Computed values

r2SCAN + spin-orbit coupling predicts that Nb3SeI4Cl3 (space group P3m1) has a spin splitting ΔEVB of 0.00 meV, a spin splitting of the conduction band of 0.00 meV and a k-linear conduction-band spin-splitting coefficient of 0.05 eV Å. r2SCAN + spin-orbit coupling predicts that cesium sodium strontium chloride (CsNa3Sr4Cl12) (space group #204) has a spin splitting ΔEVB of 0.00 meV, a valence-band spin-splitting constant of 0.00 eV Å, a spin splitting of the conduction band of 0.00 meV and a k-linear conduction-band spin-splitting coefficient of 0.00 eV Å. r2SCAN + spin-orbit coupling predicts that LaBiOSe2 (space group #129) has a spin splitting ΔEVB of 0.00 meV, a valence-band spin-splitting constant of 0.00 eV Å, a spin splitting of the conduction band of 0.00 meV and a k-linear conduction-band spin-splitting coefficient of 0.00 eV Å. r2SCAN + spin-orbit coupling gives C18H17N3O2 (space group #2) a spin splitting ΔEVB of 0.00 meV, a valence-band spin-splitting constant of 0.00 eV Å, a spin splitting of the conduction band of 0.00 meV and a k-linear conduction-band spin-splitting coefficient of 0.00 eV Å. r2SCAN + spin-orbit coupling gives Sr3TeO6 (space group R-3) a spin splitting ΔEVB of 0.00 meV, a valence-band spin-splitting constant of 0.00 eV Å, a spin splitting of the conduction band of 0.00 meV and a k-linear conduction-band spin-splitting coefficient of 0.00 eV Å. r2SCAN + spin-orbit coupling gives Cd2GeCl6 (space group #162) a spin splitting ΔEVB of 0.00 meV, a valence-band spin-splitting constant of 0.00 eV Å, a spin splitting of the conduction band of 0.00 meV and a k-linear conduction-band spin-splitting coefficient of 0.00 eV Å. r2SCAN + spin-orbit coupling gives NH4Al(BH4)4 (space group #70) a spin splitting ΔEVB of 0.00 meV, a valence-band spin-splitting constant of 0.00 eV Å, a spin splitting of the conduction band of 0.00 meV and a k-linear conduction-band spin-splitting coefficient of 0.00 eV Å. r2SCAN + spin-orbit coupling predicts that Na2HfBr6 (space group P-31m) has a spin splitting ΔEVB of 0.00 meV, a valence-band spin-splitting constant of 0.00 eV Å, a spin splitting of the conduction band of 0.00 meV and a k-linear conduction-band spin-splitting coefficient of 0.00 eV Å. r2SCAN + spin-orbit coupling gives TlAg2AsO4 (space group #121) a spin splitting ΔEVB of 0.00 meV, a spin splitting of the conduction band of 4 meV and a k-linear conduction-band spin-splitting coefficient of 0.17 eV Å. r2SCAN + spin-orbit coupling gives CsCdBr3 (space group P63/mmc) a spin splitting ΔEVB of 0.00 meV, a valence-band spin-splitting constant of 0.00 eV Å, a spin splitting of the conduction band of 0.00 meV and a k-linear conduction-band spin-splitting coefficient of 0.00 eV Å. r2SCAN + spin-orbit coupling predicts that NH4(HCl)4Cl (space group #88) has a spin splitting ΔEVB of 0.00 meV, a valence-band spin-splitting constant of 0.00 eV Å, a spin splitting of the conduction band of 0.00 meV and a k-linear conduction-band spin-splitting coefficient of 0.00 eV Å. r2SCAN + spin-orbit coupling gives Hf2ON2 (space group #1) a spin splitting ΔEVB of 14 meV, a valence-band spin-splitting constant of 0.14 eV Å, a spin splitting of the conduction band of 0.00 meV and a k-linear conduction-band spin-splitting coefficient of 0.07 eV Å. r2SCAN + spin-orbit coupling predicts that K2BeSi4O10 (space group #14) has a spin splitting ΔEVB of 0.00 meV, a valence-band spin-splitting constant of 0.00 eV Å, a spin splitting of the conduction band of 0.00 meV and a k-linear conduction-band spin-splitting coefficient of 0.00 eV Å. r2SCAN + spin-orbit coupling gives CaCO3 (space group #4) a spin splitting ΔEVB of 0.00 meV and a spin splitting of the conduction band of 1 meV. r2SCAN + spin-orbit coupling predicts that La2O3 (space group R-3c) has a spin splitting ΔEVB of 0.00 meV, a valence-band spin-splitting constant of 0.00 eV Å, a spin splitting of the conduction band of 0.00 meV and a k-linear conduction-band spin-splitting coefficient of 0.00 eV Å. r2SCAN + spin-orbit coupling predicts that C22H17N (space group #5) has a spin splitting ΔEVB of 0.00 meV and a spin splitting of the conduction band of 0.00 meV.